Simulation summary

formula, space group, theory, unit cell volume (16 atoms) [Å³]
Fe5Si3, Im-3m, LDA, 160.0